Calculations on Tm₅Ru₂ (space group C2/c, #15) with r²SCAN yield a volume of the unit cell (Z = 4) of 679.0 Å³.
With r²SCAN, we obtain for Y₆PdZn (space group I4/mmm, #139) a volume of the unit cell of 448.8 Å³, a number of formula units Z of 2 and a volume per atom of 28.05 Å³.
With r²SCAN, we obtain for CoAuSe₂ (space group P6₃/mmc, #194) a volume of the unit cell of 157.7 Å³ and a number of atoms in the cell of 8.
With r²SCAN, we obtain for CaSc₂HfO₆ (space group P2₁, #4) a volume of the unit cell (20 atoms) of 238.2 Å³ and a volume per atom of 11.91 Å³.
With GGA-PBE, we obtain for VTaO4 (space group Pmn21) a volume of the unit cell (12 atoms) of 136.5 Å³.
Calculations on TaPt₂ (space group I4/mmm, #139) with MACE-MPA-0 (machine-learned potential) yield a volume of the unit cell of 98.90 Å³ and a number of formula units Z of 2.
With r²SCAN, we obtain for Sc₂Zr₃Co₂ (space group P1̄, #2) a volume of the unit cell of 137.0 Å³ and a number of atoms in the cell of 7.
Calculations on PtCo₃Ga₄ (space group R3, #146) with r²SCAN yield a volume of the unit cell (hexagonal axes, Z = 3) of 313.1 Å³.
Calculations on InSbSe (space group P3̄m1, #164) with r2SCAN+rVV10 yield a volume of the unit cell of 189.7 Å³ and a number of atoms in the cell of 6.
With r2SCAN+SOC, we obtain for Sn3CuAg2 (space group R-3c) a volume of the unit cell (hexagonal axes, Z = 6) of 778.5 Å³.
With r2SCAN+D3(BJ), we obtain for Ta2CB (space group P-6m2) a volume of the unit cell of 54.11 Å³ and a number of formula units Z of 1.
Calculations on RbLi₂F₃ (space group I4/mmm, #139) with MS1 yield a volume of the unit cell of 148.4 Å³ and a number of atoms in the cell of 12.
Calculations on NaLi₂GaP₂ (space group P4̄m2, #115) with r2SCAN+rVV10 yield a volume of the unit cell of 204.5 Å³ and a number of formula units Z of 2.
Calculations on Cd₃ZnS₂Se₂ (space group R3m, #160) with GGA-PBEsol yield a volume of the unit cell (hexagonal axes) of 597.7 Å³ and a number of formula units Z of 3.
With r²SCAN, we obtain for W₃Sb₇ (space group Im3̄m, #229) a volume of the unit cell (40 atoms) of 892.9 Å³.
Calculations on MgCdZnTe₂Se (space group C2, #5) with PBEsol+D3(BJ) yield a volume of the unit cell of 682.0 Å³ and a number of atoms in the cell of 24.
Calculations on K₃TlAc₂O₆ (space group C2/m, #12) with r²SCAN yield a volume of the unit cell (Z = 2) of 447.8 Å³.
Calculations on LuBiO₄ (space group C2/c, #15) with GGA-PBEsol yield a volume of the unit cell (Z = 4) of 302.8 Å³ and a volume per atom of 12.62 Å³.
Calculations on MnFe3 (space group Pm-3m) with r²SCAN yield a volume of the unit cell (Z = 1) of 51.19 Å³.
With optB88-vdW, we obtain for KH₂I (space group Pmmn, #59) a volume of the unit cell (Z = 2) of 224.4 Å³.
With r2SCAN+rVV10, we obtain for LiAlF₄ (space group P2₁/c, #14) a volume of the unit cell (12 atoms) of 114.2 Å³.
With GFN1-xTB (tight binding), we obtain for W₄S₇Se (space group P3m1, #156) a volume of the unit cell of 207.1 Å³ and a number of formula units Z of 1.
Calculations on Cs₂GeI₂Cl₂ (space group Fmm2, #42) with HSEsol yield a volume of the unit cell (Z = 4) of 1101 Å³.
Calculations on La₄Te₃SeS₂ (space group Pm, #6) with PET-OMat-S+D3(BJ) (machine-learned potential) yield a volume of the unit cell of 331.5 Å³ and a number of formula units Z of 1.